DFT results

Ba3Rh2WO9 (P63/mmc) by r2SCAN -> field gradient Vzz (Rh) 1.09 ×10²¹ V/m², field gradient's asymmetry (Rh) 0.00, field gradient Vzz (W) 3.82 ×10²¹ V/m², field gradient's asymmetry (W) 0.00
InBa3Cl3F6 (#176) by r2SCAN -> field gradient Vzz (F) 6.45 ×10²¹ V/m², field gradient's asymmetry (F) 0.03
FePd3Pt4 (C2/m) by r2SCAN -> field gradient Vzz (Fe) 4.29 ×10²¹ V/m²
AcLiNH (#129) by r2SCAN -> field gradient Vzz (Li) -0.23 ×10²¹ V/m², field gradient's asymmetry (Li) 0.00, quadrupole coupling size (Li) 0.218 MHz, highest NQR line (Li) 0.109 MHz, field gradient Vzz (Ac) 39.3 ×10²¹ V/m², field gradient's asymmetry (Ac) 0.00